Computed values

crystal, symmetry, theory, enthalpy of mixing ΔH_mix from the I4/mmm end members Ba₂MgS₂Br₂ and Sr₂MgS₂Br₂ [meV atom⁻¹]
ordered Ba₁.₅Sr₀.₅MgS₂Br₂, No. 38, HSE06, 1.208